DFT results

r2SCAN gives Ag4TeF10 (space group I4/m, #87) a Curie temperature (Tc) of 63 K, a mean-field transition temperature TMF of 184 K, a TCW of 184 K and a spin-wave bandwidth of 338 meV.
r2SCAN+rVV10 with HSE06 band edges gives R-3c MgCO3(10-14) on I-42d CuBS2(110) a VBM of MgCO3 relative to CuBS2 of -3.40 eV and a CBM of MgCO3 relative to CuBS2 of 1.02 eV.